compound; space group; system; measured; method; remark; result
Mg3V2O8; R-3m; vanadium-site silicon; -; r²SCAN with HSE06 band edges; further charges may be stable; "transition level above valence band (0/-1) 1.38 eV; transition level below conduction band (0/-1) 3.60 eV"
orthorhombic Ca3GeO (110) with a rhombohedral MgAl2Se4 (0001) overlayer; -; -; -; r²SCAN+rVV10; -; "work of separation 0.49 J/m²; shortest distance across 1.82 Å; interface dipole 0.09 eV"
CaYCu3; Cmcm; -; -; r2SCAN meta-GGA; -; net moment 0.00 μB per atom
Be3ZnS3Se; R3m; -; -; DFT (PBEsol); -; static permittivity 8.2
Zr4CN; I-4m2; -; -; DFT (PBEsol); -; "lowest optical phonon at the zone centre (negative if imaginary) 163.9 cm⁻¹; resistivity from phonons at 300 K (in the basal plane) 26.44 μΩ cm; resistivity from phonons at 300 K (along c) 27.10 μΩ cm; electron-phonon coupling constant λ 0.320; electrons' mean free path at 300 K 5.721 nm"
SnTeO4; Pnc2; -; -; r2SCAN meta-GGA; -; largest electrons' part of the Pockels coefficient 1.07 pm/V
Ba2Cu; C2/m; -; -; r²SCAN+rVV10; -; "field gradient Vzz (Cu) -4.50 ×10²¹ V/m²; field gradient's asymmetry (Cu) 0.85; quadrupole coupling size (Cu) 23.9 MHz; highest NQR line (Cu) 13.3 MHz"
Cu5Au2Zn4; C2/m; -; -; r2SCAN meta-GGA; -; resistivity times mean free path along worst axis 10.1 ×10⁻¹⁶ Ω m²
Zn4PF5; P2_1; -; -; r²SCAN+rVV10; -; energy of formation -2.00 eV per atom
HoPdSn; Pnma; -; -; r2SCAN meta-GGA; -; "unscreened plasma energy of free electrons 3.89 eV; least unscreened plasma energy over polarisations 3.58 eV; lowest plasmon 13.87 eV; sunlight absorbed by an opaque piece 50 %; daylight through a 10 nm film 36 %; width of hyperbolic range 0.00 eV"
Ti8O13; R-3; -; -; G0W0@HSE06; -; "least direct gap within one spin by G0W0 from HSE06 2.02 eV; splitting of the conduction edge between the spins by G0W0 from HSE06 0.00 eV; band gap by G0W0 from HSE06 2.02 eV; splitting of the valence edge between the spins by G0W0 from HSE06 0.00 eV"
TaBAsO; P4/nmm; at the lattice parameters of VBAsO; -; vdW-DF-cx; -; density of states within about 0.2 eV of the Fermi level 0.671 states/eV per atom
Li3Ce3TiS8; R-3m; -; -; r2SCAN meta-GGA; -; "electrons per atom (filled shells, Ce 5d) 1.8; electrons per atom (filled shells, Ce 4f) 1.2; band centre from the Fermi level (filled shells, Ce 4f) -0.47 eV; electrons per atom (filled shells, Ti 3d) 2.5; band centre from the Fermi level (filled shells, Ti 3d) -3.74 eV; electrons per atom (filled shells, S 3p) 4.8"
TaCuZnGa; Pmmm; -; -; r2SCAN meta-GGA; -; "elastic constant (C11) 251 GPa; elastic constant (C12) 130 GPa; elastic constant (C13) 112 GPa; elastic constant (C22) 252 GPa; elastic constant (C23) 112 GPa; elastic constant (C33) 230 GPa"
CuInI4; I-4; -; -; PET-OMat-S+D3(BJ) (machine-learned potential); -; bulk modulus 14 GPa
cristobalite-type BPO4; -; -; density 2.804 g/cm³ (tetragonal, X-ray density, grown by chemical transport); HSE06 hybrid DFT; -; "calculated least direct gap 9.63 eV; density 2.73 g/cm³; energy above competing phases -195 meV/atom"
Ta2Si; I4/mcm; temp. 600 K; -; r2SCAN meta-GGA; -; "median free path (heat carriers) 50 nm; median speed (heat carriers) 2.2 km/s; median lifetime (heat carriers) 27 ps"
La2IrPd; P2_1/m; -; -; r2SCAN meta-GGA; -; calculated band gap with spin-orbit coupling 0.00 eV
Cu2Cr3TaS8; R-3m; -; -; r2SCAN meta-GGA; -; "bulk over shear modulus 2.18; longitudinal sound speed 5.66 km/s; transverse sound speed 3.02 km/s; mean sound speed 3.37 km/s; Debye temperature 386 K; minimum lattice thermal conductivity 0.96 W/(m K)"
Cu2ZnSiSe4; I-42m; -; -; r2SCAN meta-GGA; -; "electron Frohlich coupling 0.200; electron polaron binding 6.0 meV; electron polaron mass 0.13 m_e; hole Frohlich coupling 0.436; hole polaron binding 13 meV; hole polaron mass 0.68 m_e"
NaGaSe2; I-42d; -; -; DFT-LDA; -; mean electron mass 0.19 electron masses
ordered Sn0.0625Si0.9375S2; I-4; -; -; B3LYP; -; "calculated band gap with spin-orbit coupling 4.08 eV; density 2.22 g/cm³; energy above competing phases 67 meV/atom"
LiBa2Fe2N3; C2/c; -; -; r2SCAN meta-GGA; -; "rms displacement along one axis at 298 K (Li) 0.125 Å; rms displacement along one axis at 298 K (Ba) 0.095 Å; rms displacement along one axis at 298 K (Fe) 0.086 Å; rms displacement along one axis at 298 K (N) 0.102 Å"
Tl2ZrS3; P2_1/m; -; -; r²SCAN+rVV10; -; "field gradient Vzz (Zr) -1.49 ×10²¹ V/m²; field gradient's asymmetry (Zr) 0.95; quadrupole coupling size (Zr) 6.33 MHz; highest NQR line (Zr) 1.69 MHz"